According to r2SCAN with spin–orbit coupling, cubic CaMgNi4 (F-43m) has a spin magnetisation of 0.18 T.